yttrium hypocarbide [R-3m, no. 166], +1.5% (0001) biaxial strain by DFT-PBEsol -> out-of-plane strain ε⊥ for the (0001) orientation -0.620 %
NaNCO [R3m], +1.5% biaxial strain in the (0001) plane by DFT-r2SCAN -> out-of-plane strain ε⊥ for the (0001) orientation -0.698 %
IrAl3 [P63/mmc, no. 194], -4.5% (0001) biaxial strain by DFT-r2SCAN -> out-of-plane strain ε⊥ for the (0001) orientation 1.492 %
wurtzite ZnS [P63mc], +1.5% biaxial strain in the (0001) plane by DFT-PBEsol -> out-of-plane strain ε⊥ for the (0001) orientation -0.916 %
ordered Sc0.5Al0.5N [P3m1, no. 156], +2.4% (0001) biaxial strain by DFT-PBEsol -> out-of-plane strain ε⊥ for the (0001) orientation -4.765 %
SnSSe [P63mc, no. 186], +1.6% (0001) biaxial strain by PBE+D3(BJ) -> out-of-plane strain ε⊥ for the (0001) orientation -1.565 %
Hf2CSi [R-3m, no. 166], +2% (0001) biaxial strain by DFT-PBE -> out-of-plane strain ε⊥ for the (0001) orientation -1.915 %
HfSiC2 [P3m1, no. 156], -0.8% (0001) biaxial strain by DFT-PBEsol -> out-of-plane strain ε⊥ for the (0001) orientation 0.869 %
wurtzite magnesium selenide [P63mc, no. 186], +2% (0001) biaxial strain by DFT-PBEsol -> out-of-plane strain ε⊥ for the (0001) orientation -2.221 %
wurtzite Si0.5Ge0.5 [P63mc, no. 186], +1.2% (0001) biaxial strain by DFT-r2SCAN -> out-of-plane strain ε⊥ for the (0001) orientation -0.298 %
GaBAs2 [R3m], +2.4% biaxial strain in the (0001) plane by DFT-r2SCAN -> out-of-plane strain ε⊥ for the (0001) orientation -0.785 %
boron nitride [P-6m2, no. 187], -3% (0001) biaxial strain by rev-vdW-DF2 -> out-of-plane strain ε⊥ for the (0001) orientation -0.153 %